r2SCAN+U run on Pt2Co2O7 (Fd-3m), evaluated at temperature T = 600 K finished: 50% thermal conductivity accumulation frequency = 73 cm^-1, 90% thermal conductivity accumulation frequency = 255 cm^-1
N12 run on europium trichloride (P63/m) finished: near-Fermi-level density of states (DOS, window half-width ≈ 0.2 eV) = 1.877 states/eV per atom, spin polarization near the Fermi level = 96.13 %, highest spin magnetic moment among all atomic sites = 6.259 μ_B
r²SCAN run on interface between Hf3Ca and amorphous Al2O3 (remark: a learned potential made the glass) finished: separated-electrode WF = 2.70 eV, unrelaxed work of adhesion = 2.80 J/m²
r²SCAN run on La2YPd9 (P4/mmm) finished: interband part of Im ε(ω) at a photon energy of 3 eV = 19, interband part of Im ε(ω) at a photon energy of 5 eV = 12
r2SCAN+rVV10 with HSE06 band edges run on I4/mcm Co2B(110) on P21/c ZrO2(11-1) (remark: this method failed a lab check: a barrier's change between two metals on one substrate) finished: Schottky barrier height for electrons = 1.47 eV, Schottky barrier height for holes = 3.73 eV
r²SCAN run on Ta2ScYGe2 (P4mm) finished: G = 57.6 GPa, elastic modulus = 149 GPa, Poisson coefficient = 0.29, density = 8.84 g/cc, bulk modulus of elasticity = 117 GPa, A^U = 2.7
r²SCAN run on SnNiLa (Pnma), dilute-limit Y incorporation (remark: it replaces La; with a chemical potential of -0.94 eV for the replaced atom) finished: solution energy E_sol (elemental solute reference) = -0.89 eV
HSE run on lanthanum copper oxysulfide (P4/nmm), Mg_La finished: (-/0) thermodynamic transition level above the valence band edge = 0.04 eV, (-/0) thermodynamic transition level below the conduction band edge = 2.85 eV
r2SCAN+rVV10 run on CaFr2Br4 (I4/mmm) finished: francium electric field gradient (Vzz) = -3.80 ×10²¹ V/m², η of the EFG at Fr = 0.00, calcium electric field gradient (Vzz) = -0.42 ×10²¹ V/m², η of the EFG at Ca = 0.00, Ca NQCC (absolute value) = 0.415 MHz, highest pure quadrupole resonance frequency of calcium = 0.089 MHz
r²SCAN run on Ir3MnZr2Si4 (P-4m2) finished: zirconium electric field gradient (Vzz) = 5.73 ×10²¹ V/m², η of the EFG at Zr = 0.07, Zr NQCC (absolute value) = 24.4 MHz, highest pure quadrupole resonance frequency of zirconium = 7.31 MHz
r2SCAN+rVV10 run on Cs2PaOI5 (I4mm) finished: Pa–O nearest-neighbor distance = 1.82 Å, Pa–I nearest-neighbor distance = 2.99 Å, Cs–I nearest-neighbor distance = 4.06 Å
r2SCAN+rVV10 run on YGdCs2S4 (P-3m1) finished: mean Cs Bader volume = 35.1 Å^3, mean Gd Bader volume = 16.9 Å^3, mean Y Bader volume = 14.8 Å^3, mean S Bader volume = 32.4 Å^3